formula & symmetry & method & spin magnetic moment of Cr [μB] \\
\hline
Ba$_3$Cr$_2$O$_8$ & R$\bar{3}$m, No. 166 & r²SCAN+D3 & 0.74 \\
orthorhombic CrB & - & AM05 & 0.00 \\